Simulation summary

Crystal	Case	Functional	3D migration barrier [eV]
InP	interstitial Zr (Zrᵢ) diffusion, +4 charge state	r²SCAN	2.38